Computed values

crystal & symmetry & theory & reflectivity for light of wavelength 450 nm [%] & reflectivity for light of wavelength 550 nm [%] & reflectivity for light of wavelength 633 nm [%] & reflectivity for light of wavelength 650 nm [%] \\
\hline
Ir$_2$Ti$_3$Zn & No. 123 & r2SCAN & 43 & 49 & 53 & 53 \\
Fe2TaGa & Fm-3m & r2SCAN & 45 & 47 & 48 & 48 \\
Au$_2$Ta$_2$V & No. 139 & r2SCAN & 55 & 52 & 51 & 51 \\
Rh$_5$SiTi$_2$ & No. 55 & r2SCAN & 60 & 56 & 56 & 56 \\
BNi$_3$ & No. 82 & r2SCAN & 50 & 58 & 63 & 64 \\
InSb3 & Cmcm & r2SCAN+rVV10 & 74 & 70 & 73 & 73 \\
As$_3$PY$_4$ & No. 65 & r2SCAN & 35 & 35 & 37 & 37 \\
AlNSc$_3$ & No. 65 & r2SCAN & 49 & 48 & 46 & 46 \\
AmS & No. 225 & r2SCAN & 20 & 26 & 32 & 33 \\
Fe$_3$Sn & No. 221 & r2SCAN & 48 & 63 & 66 & 66 \\
BaLi$_2$Mg$_2$Si$_2$ & No. 166 & r2SCAN & 40 & 42 & 44 & 43 \\
Mg5Bi & Cmmm & r2SCAN & 75 & 73 & 73 & 73 \\
IrScZnZr & No. 216 & r2SCAN & 38 & 37 & 48 & 50 \\
Hf2ZrRu5B2 & P4/mbm & r2SCAN & 55 & 51 & 48 & 48 \\
Al$_5$BaRh$_2$ & No. 71 & r2SCAN & 42 & 53 & 60 & 62 \\
BiSZr$_2$ & No. 160 & r2SCAN & 50 & 56 & 56 & 57 \\
Ca2CuAu3 & Fmmm & r2SCAN & 44 & 53 & 51 & 50 \\
Bi$_3$RhTe & No. 11 & r2SCAN+rVV10 & 53 & 53 & 52 & 52 \\
TaPdCu & P-6m2 & r2SCAN & 57 & 59 & 53 & 53 \\
CsHgPd$_2$ & No. 166 & r2SCAN & 42 & 42 & 43 & 43 \\
Pt5Cu2 & C2/c & r2SCAN & 63 & 67 & 70 & 71 \\
Ca6Au5P & Immm & r2SCAN & 44 & 52 & 55 & 56 \\
TaNb4B6 & Cmmm & r2SCAN & 47 & 51 & 53 & 54 \\
InPdTb & No. 189 & r2SCAN & 50 & 48 & 49 & 50 \\